Calculated properties

crystal, space group, functional, result
Ag1 O2 Y1, "R3̄m, no. 166", r²SCAN, unit cell volume (hexagonal axes) 197.9 Å³; number of formula units Z 3
Mn2 N1 Ru1 Zn1, "P4/mmm, no. 123", r²SCAN, cell volume 61.30 Å³; number of formula units Z 1